DFT results

Calculations on Ca1 Cs3 F9 Sn2 (space group #164) with r2SCAN yield an energy above the convex hull of 95 meV atom⁻¹, an atomization energy per atom of 4.20 eV per atom, a theoretical density of 4.63 g/cm^3 and an energy of formation including the spin-orbit interaction of -2.956 eV per atom.